First-principles data

formula; space group; theory; unit cell volume (Z = 2) [Å³]; volume per atom [Å³]
Rb2CdPbTe4; I-42m; PBEsol; 566.5; 35.41